Within PET-OMat-S (machine-learned potential), In2AlAs2P (Cm, No. 8) is found to have a unit cell volume of 315.9 Å³, a number of atoms in the cell of 12 and a volume per atom of 26.33 Å³.

Within PET-OMAD-S (machine-learned potential), tin silicide (SnSi3) (P3m1, No. 156) is found to have a unit cell volume of 93.00 Å³, a number of formula units Z of 1 and a volume per atom of 23.25 Å³.

Within DFT (PBEsol), gallium aluminum nitride (GaAlN2) (P2/m, No. 10) is found to have a unit cell volume of 106.2 Å³, a number of formula units Z of 3 and a volume per atom of 8.848 Å³.

ThSi2-type yttrium disilicide was studied in PET-OMat-S (machine-learned potential), where its unit cell volume (Z = 4) equals 231.4 Å³ and its volume per atom equals 19.29 Å³.